Calculated properties

At the DFT (r2SCAN) level, orthorhombic NbPdSi in Pnma, no. 62 shows a unit cell volume of 180.7 Å³, a number of formula units Z of 4 and a volume per atom of 15.06 Å³.
At the PET-OMat-S (machine-learned potential) level, CsKSc2Te4 in C2/m shows a unit cell volume (32 atoms) of 1120 Å³.
At the DFT-PBE level, hexagonal ReB2 in P63/mmc shows a unit cell volume (Z = 2) of 55.00 Å³.
At the vdW-DF-cx level, haydeeite (Cu<sub>3</sub>Mg(OH)<sub>6</sub>Cl<sub>2</sub>) shows a unit cell volume (18 atoms) of 191.5 Å³ and a volume per atom of 10.64 Å³.
At the DFT-PBEsol level, trigonal Zn<sub>3</sub>Se<sub>2</sub>Te in P3m1, no. 156 shows a unit cell volume of 290.2 Å³ and a number of formula units Z of 2.
At the r²SCAN+U level, trigonal PbNiCr<sub>2</sub>O<sub>8</sub> in P-3m1, no. 164 shows a unit cell volume (12 atoms) of 171.7 Å³.
According to DFT-PBEsol, BeAg2SnTeSe3 in No. 1 has a unit cell volume of 200.8 Å³ and a number of formula units Z of 1.
According to hybrid DFT (HSE06), monoclinic AgBi<sub>2</sub>S<sub>3</sub>F in P2<sub>1</sub>/m, no. 11 (remark: doubtful: it relaxed to a cell whose proportions differ from the given one's by over 8%) has a unit cell volume (14 atoms) of 315.3 Å³ and a volume per atom of 22.52 Å³.